DFT results

## Hf2ZrNb3N6 (P3m1)
DFT-LDA results
cell volume: 129.6 Å³
number of formula units Z: 1

## SmNi2Ge2 (P4/nmm)
DFT (PBE) results
cell volume: 165.4 Å³
number of atoms in the cell: 10

## Be4OF6 (P42/nmc)
r2SCAN+rVV10 results
cell volume (Z = 2): 204.4 Å³

## BaAs2 (Pc)
r2SCAN meta-GGA results
cell volume: 543.2 Å³
number of atoms in the cell: 18
volume per atom: 30.18 Å³

## Ag2PbSbI (P3m1)
r2SCAN+rVV10 results
cell volume (5 atoms): 148.6 Å³

## Li2CdSiTe4 (C2/m)
HSE06+D3 results
cell volume: 837.4 Å³
number of atoms in the cell: 32

## Cu7S3Cl4 (R3)
r2SCAN meta-GGA results
cell volume (hexagonal axes): 786.7 Å³
number of atoms in the cell: 42
volume per atom: 18.73 Å³

## Ta6CrGa (Pm-3)
DFT (PBEsol) results
cell volume: 132.7 Å³
number of atoms in the cell: 8